Simulation summary

Formula; Symmetry; Case; Theory; Remark; Result
AuNb2C; P6_3/mmc; (11-20) in-plane biaxial strain of +2%; MACE-MPA-0 (machine-learned potential); -; "strain energy 9.331 meV per atom; average of the two in-plane principal stresses (tension taken as positive) 4.801 GPa"
InIr5Sc4; P4/mmm; -; DFT-r2SCAN; metallic, and in good metals electrons carry most of the heat; "ratio of bulk to shear moduli (K/G) 2.26; P-wave velocity VP 4.83 km/s; shear sound velocity 2.55 km/s; vm 2.85 km/s; Debye characteristic temperature 333 K; minimum phonon thermal conductivity 0.85 W/m-K"
CdZnS2; Pmc21; -; DFT-r2SCAN; -; "nearest-neighbour bond length d(Zn–S) 2.33 Å; nearest-neighbour bond length d(Cd–S) 2.53 Å"
Np2PdNaSe4; Cmcm; -; DFT-r2SCAN; -; "PDOS(EF) of palladium 4d orbitals per eV per atom of Pd 0.70; PDOS(EF) of neptunium 6d orbitals per eV per atom of Np 0.14; PDOS(EF) of neptunium 5f orbitals per eV per atom of Np 0.65; PDOS(EF) of selenium 4p orbitals per eV per atom of Se 0.26"
ordered TiS1.25Te0.75; P3m1; -; rVV10; -; lowest q = 0 optical phonon frequency ν_opt (minus sign if imaginary) 14.56 1/cm
PaPbF6; Fm-3m; -; DFT-HSE06; -; calculated minimum direct band gap 3.53 eV
Pt6RhHf; P4/mmm; -; DFT-r2SCAN; -; "distance between nearest platinum atoms 2.78 Å; nearest-neighbour bond length d(Hf–Pt) 2.80 Å; nearest-neighbour bond length d(Rh–Pt) 2.80 Å"
MgHgSe2; P-4m2; -; r²SCAN+rVV10; -; "distance to the convex hull 37 meV per atom; cohesion energy 2.82 eV per atom; mass density 5.79 g/cm³; DFT+SOC formation energy -0.832 eV per atom"
ordered Ta3Te1.5S0.5; Amm2; uniaxially strained by -1% along [010]; rVV10; -; lowest q = 0 optical phonon frequency ν_opt (minus sign if imaginary) 47.36 1/cm
MoBaTeO5F2; P2_1/c; -; DFT-r2SCAN; -; "electric field gradient (EFG) Vzz at barium nuclei -7.40 ×10²¹ V/m²; quadrupole asymmetry parameter for barium 0.57; unsigned quadrupole coupling constant (QCC) of Ba 42.2 MHz; highest Ba NQR frequency 22.2 MHz; electric field gradient (EFG) Vzz at molybdenum nuclei 4.76 ×10²¹ V/m²; quadrupole asymmetry parameter for molybdenum 0.65"
PdTiHf; P4/nmm; -; DFT-r2SCAN; -; "C_abs/V of a small sphere in water (400–700 nm) 15 μm²/μm³; C_abs/V of a small sphere in water (700–1350 nm) 4.0 μm²/μm³"
alpha-Zn2V2O7; C2/c; -; DFT-r2SCAN; -; "single-crystal elastic constant C44 45.6 GPa; single-crystal elastic constant C55 35.6 GPa; single-crystal elastic constant C66 25.2 GPa; single-crystal elastic constant C15 -7.5 GPa; single-crystal elastic constant C25 -7.4 GPa; single-crystal elastic constant C35 -20.5 GPa"
IrMnLi4O6; C2; -; r²SCAN+U; -; largest local spin moment inside an integration sphere 2.72 μ_B
Li2HgI4; I-42m; -; DFT-HSE06; -; calculated band gap 3.02 eV
Y2CaS4; Pnma; interstitial Ca (Ca_i), optimal growth conditions for forming the defect; r²SCAN with HSE06 band edges; further charges may be stable; "formation energy at the VBM for charge state +2 -1.21 eV; formation energy at the VBM for charge state +1 1.13 eV; formation energy at the VBM for charge state 0 3.56 eV"
C4H16CoN11O3; C2/c; -; r²SCAN+rVV10; -; "distance to the convex hull 275 meV per atom; cohesion energy 4.03 eV per atom; mass density 1.88 g/cm³"